First-principles data

r²SCAN predicts that In2O3 (space group C2/m, monoclinic) has a unit cell volume (20 atoms) of 265.4 Å³.